* intermetallic TaRh2 [Cmmm]: PET-OMat-S (machine-learned potential) cell volume V 182.5 Å³, number of atoms in the cell 12
* tantalum niobium arsenide (Ta2Nb3As5) [C2/m]: r2SCAN unit cell volume 376.4 Å³, number of formula units Z 2, volume per atom 18.82 Å³
* lanthanum titanium aluminum oxide (LaTiAl2O6) [P4/mmm]: r2SCAN unit-cell volume 100.6 Å³, number of atoms in the cell 10, volume per atom 10.06 Å³
* BiSb3P4S4 [P1]: MACE-MPA-0+D3(BJ) (machine-learned potential) unit cell volume 290.0 Å³, number of atoms in the cell 12
* InRe3N6 [P-62m]: r2SCAN unit cell volume 119.1 Å³, number of formula units Z 1
* intermetallic Mg8Rh2Au [C2/m]: r2SCAN unit cell volume (22 atoms) 397.0 Å³, volume per atom 18.05 Å³
* AlBN2 [P-4m2]: PBE cell volume V 32.77 Å³, number of formula units Z 1
* CaRhSb2 [P4/nmm]: BLYP conventional cell volume (8 atoms) 212.1 Å³
* WSSe [P-3m1]: GFN1-xTB (tight binding) unit cell volume 107.7 Å³, number of atoms in the cell 6, volume per atom 17.94 Å³
* TaVCr2W2Mo2 [P-4m2]: PBEsol unit cell volume 114.8 Å³, number of atoms in the cell 8
* WSe3 [P4/nmm]: PET-OMAD-S (machine-learned potential) (remark: doubtful: it relaxed to a cell whose proportions differ from the given one's by over 8%) volume of the conventional unit cell (8 atoms) 259.2 Å³
* ferroelectric LiTaO3: PET-MAD-S 1.6 (machine-learned potential) unit cell volume (hexagonal axes) 314.2 Å³, number of formula units Z 6
* Re2N [P63/mmc]: r2SCAN unit cell volume (6 atoms) 68.46 Å³
* lithium barium antimonide (LiBaSb) [P6_3/mmc]: r2SCAN unit cell volume (6 atoms) 193.0 Å³, volume per atom 32.17 Å³
* RbAu2PSe4 [I222]: PET-MAD-S 1.6 (machine-learned potential) volume of the conventional unit cell (16 atoms) 468.2 Å³
* In [Immm]: PBEsol volume of the conventional unit cell 51.32 Å³, number of atoms in the cell 2, volume per atom 25.66 Å³
* lanthanum cobalt hydride (LaCo5H4) [Cmmm]: r2SCAN unit-cell volume (Z = 2) 198.4 Å³
* hafnium tin oxide (HfSnO4) [P2_1/m]: r2SCAN conventional cell volume 138.7 Å³, number of formula units Z 2
* indium tin antimonide (InSnSb) [P6_3mc]: mBEEF cell volume (Z = 2) 176.0 Å³
* erbium iron boride (ErFe2B2) [I4/mmm]: PBEsol unit cell volume (10 atoms) 114.6 Å³
* GeSn7 [P-43m]: PBEsol volume of the unit cell 264.7 Å³, number of formula units Z 1
* intermetallic In5GaBi6 [P-4m2]: PBEsol volume of the unit cell 343.5 Å³, number of formula units Z 1
* intermetallic Ag5AuSn2 [Pmm2]: PBE volume of the conventional unit cell 155.6 Å³, number of formula units Z 1
* intermetallic HfAu5Al [P4/mmm]: r2SCAN cell volume V (Z = 1) 128.0 Å³
* tin lead sulfide (SnPb2S3) [P-3m1]: r2SCAN cell volume V (Z = 1) 155.8 Å³
* intermetallic Pr7ZrNi8Bi8 [F-43m]: HSE06 cell volume (96 atoms) 2273 Å³, volume per atom 23.68 Å³
* ordered Sn0.5Si0.5O2 [P2_1/c]: PBE unit cell volume 122.2 Å³, number of atoms in the cell 12, volume per atom 10.19 Å³
* intermetallic SrYGa [Pnma]: r2SCAN unit cell volume 367.9 Å³, number of formula units Z 4, volume per atom 30.66 Å³
* intermetallic TaPd2Al [Cmmm]: PBEsol cell volume V 118.9 Å³, number of atoms in the cell 8
* iridium tin antimonide (Ir2SnSb) [Pmc2_1]: r2SCAN volume of the conventional unit cell (8 atoms) 152.3 Å³, volume per atom 19.04 Å³
* Bi2InSbTe6 [R3m]: rVV10 volume of the conventional unit cell (hexagonal axes) 1047 Å³, number of atoms in the cell 30
* lead copper oxide (PbCuO2) [P4/nmm]: r2SCAN+rVV10 unit cell volume (Z = 2) 111.9 Å³